Calculated properties

1. cubic PdCd6O8 in Fm-3m: r2SCAN splitting of the top two valence bands 0.00 eV
2. tetragonal Y2Sr3O6 in I4/mmm: r2SCAN splitting of the top two valence bands 0.15 eV
3. triclinic C6H12N2O7Te in P-1: r2SCAN+rVV10 splitting of the top two valence bands 0.05 eV
4. CdAl2SiO6 in C2/c: r2SCAN splitting of the top two valence bands 0.00 eV
5. orthorhombic NaGe2N3 in Cmc21: r2SCAN splitting of the top two valence bands 0.00 eV
6. orthorhombic H4N2SO2 in Fdd2: r2SCAN+rVV10 splitting of the top two valence bands 0.20 eV
7. orthorhombic ZnHo2BaO5 in Pnma: r2SCAN splitting of the top two valence bands 0.00 eV
8. trigonal Ba6N3HBr2 in P-3m1: r2SCAN+rVV10 splitting of the top two valence bands 0.00 eV
9. monoclinic ZrSrO3 in C2/m: r2SCAN splitting of the top two valence bands 0.30 eV
10. tetragonal AuNaC2 in P4/mmm: r2SCAN splitting of the top two valence bands 0.00 eV
11. orthorhombic NaSb3O4Br2 in Amm2: r2SCAN splitting of the top two valence bands 0.65 eV
12. monoclinic WMg3O6 in P21/c: r2SCAN splitting of the top two valence bands 0.05 eV